Simulation summary

r2SCAN+rVV10 gives P63/mcm Hf5Si3(10-10) on P63/mmc CuS(0001), fit 2 an ideal work of separation (W_sep) of 4.16 J/m^2, a shortest nearest-neighbor distance across the interface of 2.30 Å and a Φ(Hf5Si3) − Φ(CuS) of -0.0865 eV.

r2SCAN meta-GGA gives hexagonal diamond Si (P63/mmc) an absorption length at 30.4 nm (TDDFT) of 250.5 nm, an absorption length at 58.4 nm (TDDFT) of 92.5 nm, a reflectivity at 30.4 nm (TDDFT) of 0.17 % and a reflectivity at 58.4 nm (TDDFT) of 5.6 %.

r2SCAN meta-GGA predicts that cubic Al3Zr (spin-orbit: if heavy) has a logarithmic average phonon frequency ω_log in r2SCAN, including any spin-orbit correction of 24.5 meV, a clean-limit London penetration depth (r2SCAN, with any spin-orbit correction) of 34 nm, a coherence length ξ of the defect-free superconductor from r2SCAN, with any correction for spin-orbit interaction of 1870 nm and a r2SCAN λ⟨ω²⟩ with spin-orbit correction where applied of 299 meV².

DFT (PBEsol) gives Ga4Te3Se3 (P1) a frequency of the lowest Γ-point optical mode (negative values denote imaginary frequencies) of 42.24 1/cm.

r2SCAN+rVV10 with HSE06 band edges predicts that Se on Cd's site in Cd3SeS2 (Fdd2) (site 16b at 0.01 0.08 0.5, in the growth that favours it most) has a defect formation energy at mid-gap of 1.65 eV.

r2SCAN with HSE06 band edges gives strontium substituting for silver (SrAg) in AlAgSeS (#9) (optimal growth conditions for forming the defect) a ΔEf(q = +1) with the Fermi energy at the VBM of 0.20 eV, a ΔEf(q = 0) with the Fermi energy at the VBM of 2.84 eV and a ΔEf(q = -1) with the Fermi energy at the VBM of 5.90 eV.

DFT (PBEsol) predicts that ZnPtRhY (#216) has a V/N of 16.6 A^3/atom.

r2SCAN meta-GGA predicts that TcTa8 (#139) has a Ta 5d contribution to N(EF) in states per eV per Ta atom of 0.81 and a Tc 4d contribution to N(EF) in states per eV per Tc atom of 0.37.

r2SCAN meta-GGA gives Zn4TlSb3O12 (#146) a shear modulus of 51.8 GPa, a modulus of elasticity in tension of 137 GPa, a negative ratio of transverse to axial strain of 0.32, a D_calc of 6.71 g cm⁻³, a bulk modulus of elasticity of 131 GPa and a universal anisotropy index A^U of 0.24.

r2SCAN+rVV10 gives MgCa2Sb2 (#36) a computed Eg^dir of 1.12 eV and a computed E_gap with SO coupling of 0.68 eV.

r2SCAN meta-GGA gives TiBi2O5 (#15) a b-axis hole effective mass of 3.7 m0, a hole effective mass at 10° from the a* axis of 3.8 m0 and a valence-band hole effective mass at an angle of 10° to c of 49 m0.

Boltzmann equation in r2SCAN+rVV10, with Te's mass set to 32.1 gives GaCuGeTe4 (#82) (temperature: 300, mass of: Te, mass: 32.1) a relative coherence contribution to the lattice thermal conductivity at 300 K (BTE, r2SCAN, one element's mass changed) of 0.94 %, a relative weight of four-phonon processes in the scattering of heat-conducting phonons at 300 K after changing the mass of one atomic species (r2SCAN Boltzmann transport) of 9.6 %, a Λ50 at 300 K (phonon BTE, r2SCAN, mass of one element changed) of 83.1 nm, a κL along a at 300 K (BTE, r2SCAN, one element's mass modified) of 6.91 W/mK, a phonon thermal conductivity along the b axis at T = 300 K from r²SCAN Boltzmann transport calculations with the mass of one atomic species modified of 6.91 W/mK and a lattice thermal conductivity along the c axis at 300 K (BTE, r2SCAN, one element's mass modified) of 6.62 W/mK.

r2SCAN+U gives Ta2PuO7 (#12) a magnetisation μ0M of 0.39 T.

r2SCAN meta-GGA predicts that an interstitial hydrogen atom (H_{i}) in CdTe has an ε(-/+) − Ev of 1.01 eV.

r2SCAN meta-GGA predicts that Pd2B (#58) (biaxially strained by -2.4% in the (100) plane) has a computed band gap Eg of 0.00 eV.

r2SCAN meta-GGA predicts that InNb2Ti4 (#12) has a Drude plasma frequency of 2.90 eV, an RMS Fermi velocity of 2.54 ×10⁵ m/s, a figure of merit ρ0λ of 16.1 ×10⁻¹⁶ Ω m², an ωp,min of 1.99 eV, a largest principal value of ωp of 3.50 eV and a ρλ product along the best axis of 11.5 ×10⁻¹⁶ Ω m².